Simulation summary

r²SCAN+rVV10 run on WMo2Te2Se4 (space group P3m1) finished: distance to the next valence band = 0.52 eV
BEEF-vdW run on intermetallic AuAgCuIn3 (space group C2/m, No. 12), Au_Ag[0] defect, calculated in a cell of 36 atoms finished: density of states within about 0.4 eV of the Fermi level = 0.338 states/eV per atom
r2SCAN run on intermetallic Mg5Pd2Au (space group Pbam, No. 55) finished: field gradient Vzz (Pd) = -1.02 ×10²¹ V/m², quadrupole coupling size (Pd) = 16.3 MHz, highest NQR line (Pd) = 4.86 MHz
SOGGA run on AgMg2GaO4 (silver magnesium gallium oxide) (space group I-42m, No. 121), under +3.38% shear between [001] and [100] finished: lowest optical phonon at the zone centre (negative if imaginary) = 82.08 cm⁻¹
r2SCAN run on intermetallic CrPd5Au2 (space group I4/mmm, No. 139) finished: colour CIELAB (L*) = 81, colour CIELAB (a*) = 2, colour CIELAB (b*) = 5, colour CIELAB (C*) = 5
PET-MAD-S 1.6 (machine-learned potential) run on CsCaBiBr6 (cesium calcium bismuth bromide) (space group P-31c, No. 163) finished: volume = 43.4 Å³ per atom
r²SCAN with spin–orbit coupling run on intermetallic Li3YBi2 (space group P-3m1, No. 164) (remark: The undoped crystal's own electrons and holes change the coefficient by 10 μV/K or more up to 10²⁰ per cm³ at 300 K, up to 10²⁰ at 600 K and up to 10²⁰ at 900 K, and the second set's often at heavier doping and lower temperature too. Those values, of which some even have their sign reversed, hang on the overlap, and on giving electrons and holes the same relaxation time. r2SCAN can close a real gap. HSE06 gives these bands no gap) finished: undoped conductivity over relaxation time (300 K) = 28 ×10¹⁸ per Ω m s, undoped conductivity over relaxation time (600 K) = 30 ×10¹⁸ per Ω m s, undoped conductivity over relaxation time (900 K) = 35 ×10¹⁸ per Ω m s
r²SCAN+rVV10 run on xenon tetrafluoride (space group P21/c, No. 14) finished: elastic constant (C11) = 27.5 GPa, elastic constant (C12) = 15.1 GPa, elastic constant (C13) = 11.7 GPa, elastic constant (C22) = 28.7 GPa, elastic constant (C23) = 15.4 GPa, elastic constant (C33) = 23.2 GPa
r²SCAN+D3(BJ) run on MgTe (space group R-3m), sheet, 2 layers finished: cleavage energy = 0.22 J/m²
PBEsol run on LaYCN2O2 (space group P3m1, No. 156) finished: static permittivity = 12.7
r2SCAN run on La2Ni2GeP (space group P-6m2, No. 187) finished: mean Bader basin volume (La) = 21.5 Å³, mean Bader basin volume (Ni) = 16.6 Å³, mean Bader basin volume (Ge) = 22.6 Å³, mean Bader basin volume (P) = 22.3 Å³
r2SCAN run on Cu3MnTe2S2 (space group Cmm2, No. 35) finished: log moment slope with log volume = -0.26, hydrostatic bulk modulus = 33.6 GPa